{"formula": "FeCoPt", "sg": "C2/m", "xc": "GGA-PBEsol", "remark": "another spin order may be lower", "total magnetic moment [μB/formula unit]": 4.75}
{"formula": "Na2ZrF6", "sg": "Immm, orthorhombic", "xc": "r²SCAN", "total magnetic moment [μB/formula unit]": 0.00}
{"formula": "MnGeN2", "sg": "Pna21, orthorhombic", "xc": "r²SCAN", "total magnetic moment [μB/formula unit]": 0.00}
{"formula": "ZrNiP", "sg": "P63/mmc", "xc": "r²SCAN", "total magnetic moment [μB/formula unit]": 0.00}
{"formula": "CsRbPd2F6", "sg": "Fm-3m, cubic", "xc": "r²SCAN+rVV10", "total magnetic moment [μB/formula unit]": 0.00}
{"formula": "BaFe2Se3", "sg": "Amm2, orthorhombic", "xc": "r²SCAN", "total magnetic moment [μB/formula unit]": 0.00}
{"formula": "Sr2Hg2SeS3", "sg": "Pm, monoclinic", "xc": "HSE", "total magnetic moment [μB/formula unit]": 0.00}
{"formula": "Ti2NbAlB8", "sg": "P6/mmm, hexagonal", "xc": "r²SCAN", "total magnetic moment [μB/formula unit]": 0.00}
{"formula": "MnRhAs", "sg": "Pnma, orthorhombic", "xc": "r²SCAN", "total magnetic moment [μB/formula unit]": 3.77}
{"formula": "Bi5SbO8(NO3)4", "sg": "P2", "xc": "optB86b-vdW", "total magnetic moment [μB/formula unit]": 0.00}
{"formula": "KYbSiS4", "sg": "P21, monoclinic", "xc": "PBE0", "remark": "in its own antiferromagnetic order", "total magnetic moment [μB/formula unit]": 0.00}
{"formula": "V2Pt2SSe7", "sg": "P3m1, trigonal", "xc": "PBE+D3(BJ)", "remark": "another spin order may be lower", "total magnetic moment [μB/formula unit]": 2.53}
{"formula": "LaY3O6", "sg": "R3, rhombohedral", "xc": "r²SCAN", "total magnetic moment [μB/formula unit]": 0.00}
{"formula": "HfMnRu2", "sg": "P4/mmm", "xc": "optB86b-vdW", "total magnetic moment [μB/formula unit]": 3.35}
{"formula": "MnFe3PtNi", "sg": "Pmm2", "xc": "DFT-LDA", "remark": "doubtful; another spin order may be lower", "total magnetic moment [μB/formula unit]": 4.77}
{"formula": "Ag4Sn", "sg": "P21/m", "xc": "r²SCAN+rVV10", "total magnetic moment [μB/formula unit]": 0.00}
{"formula": "CaCu3Ge4O12", "sg": "Im-3, cubic", "xc": "r²SCAN+rVV10", "total magnetic moment [μB/formula unit]": 3.0}
{"formula": "Sn2MnSe3S3", "sg": "Cm, monoclinic", "xc": "DFT-LDA", "remark": "another spin order may be lower", "total magnetic moment [μB/formula unit]": 2.89}
{"formula": "Sc2WO6", "sg": "Pbcn, orthorhombic", "xc": "r²SCAN+U", "total magnetic moment [μB/formula unit]": 0.00}
{"formula": "Zr2Al", "sg": "I4/mcm, tetragonal", "xc": "r²SCAN", "total magnetic moment [μB/formula unit]": 0.00}
{"formula": "Ba4TiO6", "sg": "R-3c", "xc": "r²SCAN", "total magnetic moment [μB/formula unit]": 0.00}
{"formula": "Cs2RuONI5", "sg": "Pnma, orthorhombic", "xc": "r²SCAN+rVV10", "total magnetic moment [μB/formula unit]": 0.00}
{"formula": "Ti2Mn2Rh2GaAl", "sg": "P-4m2, tetragonal", "xc": "r²SCAN", "total magnetic moment [μB/formula unit]": 0.00}
{"formula": "Y2O2Te", "sg": "I4/mmm, tetragonal", "xc": "HSE", "total magnetic moment [μB/formula unit]": 0.00}